Computed values

Crystal  Symmetry  Method  Result
Sr4Nb4O11  P4/mmm  r²SCAN+DMFT at 600 K, paramagnetic  m*/m_DFT from DMFT 1.23; instantaneous on-site magnetic moment m_inst (DMFT) 1.568 Bohr magnetons; PM-state E_gap (DMFT) 0.0 eV
Ruddlesden–Popper Sr3V2O7  -  PBEsol+DMFT at 600 K, paramagnetic  m*/m_DFT from DMFT 1.90; Sommerfeld constant per formula unit calculated within DMFT 34.0 mJ/(mol K²); maximum DMFT instantaneous local moment √⟨m_z²⟩ 1.58 Bohr magnetons; maximum persistent local magnetic moment along one axis in the paramagnetic state (DMFT) 0.60 Bohr magnetons; PM-phase electronic gap within DMFT 0.0 eV
BiCo2O6  No. 162  PBEsol+DMFT at 600 K, paramagnetic  m*/m_DFT from DMFT 1.69; Sommerfeld constant per formula unit calculated within DMFT 47.5 mJ/(mol K²); instantaneous on-site magnetic moment m_inst (DMFT) 1.456 Bohr magnetons; long-lived local magnetic moment (DMFT) 0.49 Bohr magnetons; PM-state E_gap (DMFT) 0.0 eV
V3GaN  Cmcm  PBEsol+DMFT at 600 K, paramagnetic  m*/m_DFT from DMFT 1.34; Sommerfeld constant per formula unit calculated within DMFT 13.6 mJ/(mol K²); instantaneous on-site magnetic moment m_inst (DMFT) 1.863 Bohr magnetons; long-lived local magnetic moment (DMFT) 0.24 Bohr magnetons; PM-state E_gap (DMFT) 0.0 eV